Simulation summary

Formula	Space group	Case	Method	Remark	Result
CoRh2O4 (cobalt rhodite)	No. 227	-	r²SCAN+U	-	one-dimensional r.m.s. amplitude of vibration of cobalt atoms at 298 K 0.070 Å; one-dimensional r.m.s. amplitude of vibration of rhodium atoms at 298 K 0.053 Å; one-dimensional r.m.s. amplitude of vibration of oxygen atoms at 298 K 0.068 Å
Th2NiC2	No. 139	-	r²SCAN+rVV10	-	magnetic moment 0.00 Bohr magnetons per atom
Ru3As2	No. 164	-	PBEsol+DMFT	-	theoretical electronic band gap 0.00 eV
Ta3Al3C	No. 227	-	r2SCAN meta-GGA	-	highest lattice vibrational frequency 649 cm-1; average phonon wavenumber 281 cm-1; Θ_D from the first moment of the phonon DOS 539 K; max. phononic bandgap width 109 cm-1; E_ZPE 52.3 meV per atom; c_v at 298 K 0.229 J/(g K)
CoMnN2	No. 160	-	r2SCAN meta-GGA	-	V/N 10.2 Å³/atom
Co2RuIr9	No. 123	-	r2SCAN meta-GGA	-	Co 3d orbital occupancy per atom 7.6; cobalt 3d band centre (filled states only, Fermi level at zero) -2.84 eV; Ru 4d orbital occupancy per atom 7.2; ruthenium 4d band centre (filled states only, Fermi level at zero) -3.55 eV; Ir 5d orbital occupancy per atom 7.9; iridium 5d band centre (filled states only, Fermi level at zero) -3.77 eV
Mg12AuIn3	No. 123	neutral missing Mg atom (site 2 of 5), 32-atom supercell, referenced to the pure elements	HSE06 hybrid DFT	doubtful: it includes the strain energy of another functional's geometry	defect formation enthalpy ΔH_f 0.74 eV
Ba8P5	No. 12	-	r²SCAN+rVV10	-	Ba–P nearest-neighbor distance 3.06 Å
LiSrIn2Br5	No. 36	-	r²SCAN+rVV10	-	EFG tensor eigenvalue V_zz for Li 0.064 ×10²¹ V/m²; Li quadrupolar asymmetry parameter η_Q 0.06; magnitude of e²qQ/h at the Li site 0.062 MHz; maximum lithium nuclear quadrupole resonance (NQR) frequency 0.031 MHz; EFG tensor eigenvalue V_zz for Sr 2.27 ×10²¹ V/m²; Sr quadrupolar asymmetry parameter η_Q 0.31
Zr2Au3Zn3	No. 160	-	r2SCAN meta-GGA	-	plasma energy ħω_p 3.88 eV; root-mean-square Fermi velocity 6.90 ×10⁵ m/s; product of resistivity and mean free path 23.4 ×10⁻¹⁶ Ω m²; lowest plasma frequency ω_p 3.73 eV; ω_p,max 3.96 eV; product of resistivity and electron mean free path along the most favourable axis 22.5 ×10⁻¹⁶ Ω m²
LiY2Mg2AlB12	No. 25	-	r2SCAN meta-GGA	-	density 3.62 g/cm³; decomposition energy (negative if stable) 36 meV per atom; E_coh per atom 5.47 eV atom⁻¹; total DOS at the Fermi energy 0.15 per eV per atom
KNbTe2	No. 11	-	r²SCAN+rVV10	-	bulk modulus B 45 GPa
Sr5RhAg2	No. 15	-	r2SCAN meta-GGA	-	Rh 4d orbital occupancy per atom 9.2; rhodium 4d band centre (filled states only, Fermi level at zero) -1.56 eV; Ag 4d orbital occupancy per atom 9.9; silver 4d band centre (filled states only, Fermi level at zero) -4.96 eV
Mo2CuGa5	No. 115	-	r2SCAN meta-GGA	-	bulk modulus B 160 GPa
GdNiAl4Ge2	No. 166	-	r2SCAN meta-GGA	-	stiffness matrix element C11 190 GPa; stiffness matrix element C12 52.5 GPa; stiffness matrix element C13 46.4 GPa; stiffness matrix element C33 173 GPa; stiffness matrix element C44 61.5 GPa; stiffness matrix element C14 13.0 GPa
Ti10Sb7	P-31m	-	r2SCAN meta-GGA	-	reflectance at 450 nm 41 %; reflectance at 550 nm 45 %; reflectance at 633 nm 50 %; reflectance at 650 nm 51 %
Cu3Ag	No. 12	-	r2SCAN meta-GGA	-	CIELAB lightness L* 86; CIELAB a* 2; CIELAB b* (+ yellow, − blue) 10; C* value in CIELAB color space 10
IrNiSi4	No. 166	under uniaxial strain of -0.8% in the [0001] direction	PET-OMAD-S (machine-learned potential)	-	V/N 14.1 Å³/atom
carbon(110) (Fd-3m) with a ditantalum nitride (10-10) (P-31m) overlayer	-	-	r²SCAN+rVV10	-	shortest nearest-neighbour distance across the interface 2.05 Å
Sc2(CN2)3 (scandium carbodiimide)	No. 167	-	r2SCAN meta-GGA	-	EFG tensor eigenvalue V_zz for N 1.50 ×10²¹ V/m²; N quadrupolar asymmetry parameter η_Q 0.65; magnitude of e²qQ/h at the N site 0.743 MHz; maximum nitrogen nuclear quadrupole resonance (NQR) frequency 0.678 MHz
SrCaAu3	Cmcm	-	r2SCAN meta-GGA	-	electronic density of states N(E_F) with SO coupling 0.41 per eV per atom
RbRuH2Cl8	No. 2	-	r²SCAN+rVV10	-	CBM effective mass 27.00 mₑ
Ti6TaIn3	P21/m	-	r2SCAN meta-GGA	-	Ti 3d orbital occupancy per atom 2.9; titanium 3d band centre (filled states only, Fermi level at zero) -1.27 eV; Ta 5d orbital occupancy per atom 4.2; tantalum 5d band centre (filled states only, Fermi level at zero) -1.40 eV; In 5s orbital occupancy per atom 1.2; indium 5s band centre (filled states only, Fermi level at zero) -6.15 eV
Ca4BiSbO	No. 107	-	r²SCAN + SOC	The undoped crystal's own electrons and holes change the coefficient by 10 μV/K or more up to 10¹⁸ per cm³ at 900 K, and the second set's often at heavier doping and lower temperature too. Those values hang on the gap, and on giving electrons and holes the same relaxation time. r2SCAN usually makes a gap too narrow. HSE06 gives these bands a gap of 1.09 eV	undoped electrical conductivity over relaxation time at 600 K 0.00079 ×10¹⁸ per Ω m s; undoped electrical conductivity over relaxation time at 900 K 0.023 ×10¹⁸ per Ω m s